Computed values

| Compound | Space group | Method | Remark | RPBE adsorption energy of CO [eV] |
|---|---|---|---|---|
| Ga₃ZnZr₃ | C2/m, no. 12 | RPBE | −1.02 eV on another face | -1.66 |